Computed values

At the PET-OMAD-S (machine-learned potential) level, As2 Cu6 Sr1 (P4/mmm, no. 123) shows an elastic stiffness constant C44 of 34.85 GPa, a ν (Hill average) of 0.326, a polycrystalline longitudinal elastic wave velocity vl of 3.922 km s⁻¹, an isotropic aggregate VS of 1.993 km s⁻¹ and a θD from elastic constants of 266.6 K.
At the PET-OMat-S (machine-learned potential) level, Ba1 Li1 Si1 (P6_3/mmc, no. 194) (remark: doubtful: it relaxed to a cell whose proportions differ from the given one's by over 8%) shows an elastic stiffness constant C44 of 13.38 GPa, a ν (Hill average) of 0.324, a polycrystalline longitudinal elastic wave velocity vl of 3.538 km s⁻¹, an isotropic aggregate VS of 1.804 km s⁻¹ and a θD from elastic constants of 196.7 K.
At the GFN1-xTB (tight binding) level, Co1 Ru8 (I4/mmm, no. 139) shows an elastic stiffness constant C44 of 184.2 GPa, a ν (Hill average) of 0.237, a polycrystalline longitudinal elastic wave velocity vl of 5.837 km s⁻¹, an isotropic aggregate VS of 3.426 km s⁻¹ and a θD from elastic constants of 473.9 K.
According to PET-MAD-S 1.6 (machine-learned potential), ordered Sc2In0.5Al0.5 (P-6m2, no. 187) has an elastic stiffness constant C44 of 41.33 GPa, a ν (Hill average) of 0.227, a polycrystalline longitudinal elastic wave velocity vl of 5.578 km s⁻¹, an isotropic aggregate VS of 3.314 km s⁻¹ and a θD from elastic constants of 388.6 K.
At the GGA-PBEsol level, Ba1 Cs1 I1 O6 Sr1 (R3, no. 146) shows an elastic stiffness constant C44 of 17.19 GPa, a highest Γ-point phonon frequency of the simulation cell of 677.5 cm^-1, an enthalpy of mixing ΔH_mix from the R3 end members CsSr2O6I and CsBa2O6I of 2.409 meV atom⁻¹, a ν (Hill average) of 0.309, a polycrystalline longitudinal elastic wave velocity vl of 3.884 km s⁻¹ and an isotropic aggregate VS of 2.041 km s⁻¹.
According to PET-OMat-S (machine-learned potential), Ir1 Pd1 Zr6 (I4/mmm, no. 139) has an elastic stiffness constant C44 of 61.92 GPa, a ν (Hill average) of 0.327, a polycrystalline longitudinal elastic wave velocity vl of 4.532 km s⁻¹, an isotropic aggregate VS of 2.300 km s⁻¹ and a θD from elastic constants of 280.0 K.
At the PET-MAD-S 1.6 (machine-learned potential) level, Br2 Cl2 Mg1 Rb2 (I4/mmm, no. 139) shows an elastic stiffness constant C44 of 6.89 GPa, a ν (Hill average) of 0.274, a polycrystalline longitudinal elastic wave velocity vl of 3.336 km s⁻¹, an isotropic aggregate VS of 1.861 km s⁻¹ and a θD from elastic constants of 196.8 K.
According to GGA-PBEsol, B2 PdCu (Pm-3m, no. 221) has an elastic stiffness constant C44 of 105.7 GPa and a ν (Hill average) of 0.368.
According to PET-OMat-S (machine-learned potential), Zr2Ir3CuSi4 (P-4m2) has an elastic stiffness constant C44 of 58.02 GPa, a ν (Hill average) of 0.389, a polycrystalline longitudinal elastic wave velocity vl of 4.977 km s⁻¹, an isotropic aggregate VS of 2.122 km s⁻¹ and a θD from elastic constants of 284.7 K.
At the PET-OMAD-S (machine-learned potential) level, Ag1 Hf1 Ta1 (P4/nmm, no. 129) shows an elastic stiffness constant C44 of 68.77 GPa, a ν (Hill average) of 0.331, a polycrystalline longitudinal elastic wave velocity vl of 3.795 km s⁻¹, an isotropic aggregate VS of 1.908 km s⁻¹ and a θD from elastic constants of 241.3 K.
According to SevenNet-0 (machine-learned potential), Ca4As2BrI (R-3m) has an elastic stiffness constant C44 of 9.27 GPa, a ν (Hill average) of 0.321, a polycrystalline longitudinal elastic wave velocity vl of 3.727 km s⁻¹, an isotropic aggregate VS of 1.913 km s⁻¹ and a θD from elastic constants of 204.6 K.
According to vdW-DF-cx, Cu1 In1 Pd1 Ta1 (F-43m, no. 216) has an elastic stiffness constant C44 of 94.56 GPa and a ν (Hill average) of 0.388.
At the MACE-MPA-0 (machine-learned potential) level, Al10 Nb1 Ru2 Ta1 Ti2 (I4/mmm, no. 139) (remark: doubtful: this method may have relaxed the cell to another structure than the given one) shows an elastic stiffness constant C44 of 19.73 GPa.
At the PET-MAD-S 1.6 (machine-learned potential) level, As1 H1 Mg1 Ra1 (P3m1, no. 156) shows an elastic stiffness constant C44 of 22.26 GPa, a ν (Hill average) of 0.287, a polycrystalline longitudinal elastic wave velocity vl of 3.471 km s⁻¹, an isotropic aggregate VS of 1.896 km s⁻¹ and a θD from elastic constants of 216.7 K.
According to MACE-MPA-0 (machine-learned potential), Al1 Bi1 La1 O6 Sc1 (R3, no. 146) has an elastic stiffness constant C44 of 68.09 GPa, a ν (Hill average) of 0.280, a polycrystalline longitudinal elastic wave velocity vl of 5.930 km s⁻¹, an isotropic aggregate VS of 3.280 km s⁻¹ and a θD from elastic constants of 469.2 K.
According to MACE-MPA-0 (machine-learned potential), In3Al3PN5 (P3m1) has an elastic stiffness constant C44 of 46.92 GPa, a ν (Hill average) of 0.319, an empirically estimated Vickers hardness of 7.955 GPa, a polycrystalline longitudinal elastic wave velocity vl of 6.218 km s⁻¹, an isotropic aggregate VS of 3.207 km s⁻¹ and a θD from elastic constants of 441.3 K.
According to MACE-MPA-0 (machine-learned potential), HgSiO3 (R-3c) has an elastic stiffness constant C44 of 57.23 GPa, a highest Γ-point phonon frequency of the simulation cell of 728.2 cm^-1, a ν (Hill average) of 0.339, a polycrystalline longitudinal elastic wave velocity vl of 5.917 km s⁻¹, an isotropic aggregate VS of 2.923 km s⁻¹ and a θD from elastic constants of 452.2 K.
At the MACE-MPA-0 (machine-learned potential) level, Pb3CdSe4 (P4/mmm) shows an elastic stiffness constant C44 of 15.17 GPa, a ν (Hill average) of 0.289, a polycrystalline longitudinal elastic wave velocity vl of 3.116 km s⁻¹, an isotropic aggregate VS of 1.697 km s⁻¹ and a θD from elastic constants of 184.3 K.